AgAuZnGeTe4 [I-4] by DFT-PBEsol => cell volume (16 atoms) 471.3 Å³
Ni$_8$Mg [I4/mmm] by DFT-PBEsol => cell volume 196.4 Å³, number of atoms in the cell 18, volume per atom 10.91 Å³
Y$_2$Tc$_3$Os [P6$_3$/mmc] by DFT-r2SCAN => cell volume 217.8 Å³, number of formula units Z 2
U$_2$W [I4/mmm] by HSE03 => cell volume 111.7 Å³, number of formula units Z 2
Sn$_2$TeSe [R$\bar{3}$m] by r2SCAN+rVV10 => cell volume (hexagonal axes) 350.0 Å³, number of formula units Z 3
K3Na2Mn5O10 [P21/m] by r2SCAN+U+rVV10 => cell volume 483.6 Å³, number of formula units Z 2, volume per atom 12.09 Å³
LaZnAs [Cmcm] by DFT-r2SCAN => cell volume 270.5 Å³, number of atoms in the cell 12, volume per atom 22.54 Å³
RbCo$_3$O$_6$ [C2/m] by SevenNet-l3i5 (machine-learned potential) => cell volume (20 atoms) 280.2 Å³
LaErSeS$_2$ [Pnma] by DFT-PBE => cell volume 602.2 Å³, number of formula units Z 4, volume per atom 30.11 Å³
Cu5Hg2Ga5Cl24 [P2] by DFT-r2SCAN => cell volume 934.6 Å³, number of formula units Z 1
Sr4SbPBr2 [#11] by DFT-r2SCAN => cell volume 557.0 Å³, number of formula units Z 2
CsCaAlF6 [F-43m] by DFT-r2SCAN => cell volume (36 atoms) 572.0 Å³
monoclinic gallium monotelluride by SevenNet-l3i5+D3(BJ) (machine-learned potential) => cell volume 692.5 Å³, number of atoms in the cell 24
Al2GeSiO7 [Cm] by rigid-ion Morse (force field) => cell volume 226.4 Å³, number of formula units Z 2, volume per atom 10.29 Å³
Ga$_4$As$_3$Sb [I$\bar{4}$2m] by DFT-HSE06 => cell volume 389.6 Å³, number of atoms in the cell 16
Bi3Ga2IrO9 [P-1] by HSE06+D3 => cell volume 423.9 Å³, number of formula units Z 2
LaYIn$_2$O$_6$ [P4/mmm] by DFT-r2SCAN => cell volume (Z = 1) 139.3 Å³, volume per atom 13.93 Å³
CsMnGaF6 [Imma] by r2SCAN+U => cell volume (36 atoms) 578.9 Å³
Y$_2$CS [R$\bar{3}$m] by DFT-HSE06 => cell volume (hexagonal axes, Z = 3) 227.0 Å³
potassium metaniobate [Amm2] by DFT-r2SCAN => cell volume 130.2 Å³, number of atoms in the cell 10
YGeTaO$_6$ [P$\bar{3}$1c] by DFT-HSE06 => cell volume (Z = 2) 218.1 Å³
tungsten sulfide selenide [P$\bar{6}$m2] by PBE+D3(BJ) => cell volume (Z = 4) 223.3 Å³
In$_5$Ga$_2$P$_3$As$_4$ [R3m] by PET-OMAD-S (machine-learned potential) => cell volume (hexagonal axes) 1069 Å³, number of atoms in the cell 42
Cd5HgS5Se [P3m1] by PET-MAD-S 1.6 (machine-learned potential) => cell volume 312.5 Å³, number of formula units Z 1